DFT results

r²SCAN+U shifted to the HSE06 gap predicts that TlSrUBr6 in P-31c, trigonal has an ordinary index n_o at 589 nm (E ⊥ c) of 1.89 and a refractive index n in the crystallographic c direction at λ = 589 nm of 1.86.